Calculated properties

Task: estimate the PBEsol+SOC result for AuRuMn2Sb2 in P-4m2, tetragonal.
Answer: net magnetization 1.18 μ_B/atom